rhodium iridium boride (RhIrB) (space group P21/m) by r²SCAN -> states at the Fermi level per eV per atom of its element (Rh 4d) 0.89, states at the Fermi level per eV per atom of its element (Ir 5d) 0.63, states at the Fermi level per eV per atom of its element (B 2p) 0.090
La4Pd3Au5 (space group Pm) by r²SCAN -> volume 22.9 Å³ per atom
rubidium niobium manganese fluoride (Rb2NbMnF6) (space group Fm-3m) by r²SCAN -> mean electron effective mass 0.48 electron masses
AuSiF6 (space group P-1) by r2SCAN+rVV10 -> net magnetic moment 0.12 μB per atom